Within r²SCAN, ordered Ta<sub>0.25</sub>Nb<sub>0.75</sub>Mn<sub>2</sub> [No. 1] is found to have a shortest Mn–Mn bond length of 2.40 Å, a shortest Nb–Mn bond length of 2.81 Å and a shortest Ta–Mn bond length of 2.82 Å. Within PET-MAD-S 1.6 (machine-learned potential), Ti2Cr [Cmcm] (+2.4% uniaxial strain along [010]) is found to have a min. optical phonon freq. at Γ (imag. as negative) of 127.3 cm-1. NaAuC<sub>2</sub> [No. 123] was studied in r²SCAN, where its shortest C–C bond length equals 1.24 Å, its shortest Au–C bond length equals 1.98 Å and its shortest Na–C bond length equals 2.71 Å. Ba2CoO3 [Immm] was studied in r²SCAN, where its formation energy equals -2.26 eV per atom. Within r2SCAN+rVV10, AcS<sub>2</sub> [No. 14] is found to have a formation energy of -2.20 eV per atom. Within r2SCAN+rVV10 with HSE06 band edges, a bilayer with MoSeTe on top of Mo<sub>0.75</sub>W<sub>0.25</sub>S<sub>2</sub> is found to have a ΔE<sub>c</sub> (top layer relative to the bottom layer) of 0.626 eV. tetragonal sodium cobalt pyrophosphate was studied in r2SCAN+U (remark: has imaginary modes; without LO-TO splitting), where its maximum zone-center phonon frequency (no LO-TO splitting) equals 1232 cm-1. Hf<sub>2</sub>TaFe<sub>3</sub> [No. 123] was studied in r²SCAN, where its mean Hf Bader volume equals 13.9 Å³, its mean Ta Bader volume equals 14.9 Å³ and its mean Fe Bader volume equals 15.9 Å³. Within r²SCAN, LiLa<sub>4</sub>CuO<sub>8</sub> [No. 65] is found to have a high-frequency relative permittivity of 5.17, a vibrational part of the static dielectric constant of 35.4, a refraction index of 2.27, a birefringence δ of 0.068, a reflectance in the transparent region below the gap of 0.151 and an electronic polarizability of 25.4 Å³ per formula unit. Within r²SCAN, SrYAuSi<sub>3</sub> [No. 69] is found to have a R at λ = 450 nm of 47 %, a R at λ = 550 nm of 45 %, a R at λ = 633 nm of 44 % and a R at λ = 650 nm of 44 %. Within r²SCAN, GdS<sub>2</sub> (gadolinium disulfide) [No. 14] is found to have a hole effective mass along the c axis of 0.22 m_e, a hole effective mass along the b axis of 0.40 m_e and a hole effective mass along [100] of 8.7 m_e. Within r²SCAN, Sc<sub>2</sub>FeAl<sub>3</sub> [No. 166] is found to have an on-site magnetic moment m_Sc of 0.11 Bohr magnetons and an on-site magnetic moment m_Fe of 2.63 Bohr magnetons. Within HSE, cubic boron antimonide is found to have a HSE06 density-of-states hole mass m<sub>dh</sub> of 0.52 m_e, a HSE06 hole complexity factor of 2.1, a smallest eigenvalue of the HSE06 hole effective mass tensor of 0.32 m_e, a HSE06-calculated hole mass m<sub>h</sub> along the highest-mass direction of 0.32 m_e, a minimum vertical separation between the two highest valence bands near the VBM (HSE06) of 0.00 eV and an assured hole complexity factor calculated with the HSE06 hybrid functional of 2.1. Within HSE, In<sub>2</sub>SnSe<sub>3</sub> [No. 156] is found to have a calculated smallest direct gap of 0.81 eV and a calculated band gap including spin-orbit coupling of 0.76 eV. Zr3PtRh2Zn3 [P-62m] was studied in r²SCAN, where its min. optical phonon freq. at Γ (imag. as negative) equals 88.86 cm-1. A neutral Au-site vacancy (V<sub>Au</sub>) in Ba<sub>4</sub>Rh<sub>2</sub>AuZn [No. 187] (supercell size: 32 atoms, reference: pure elements) was studied in GGA-PBEsol, where its energy of formation equals 1.28 eV.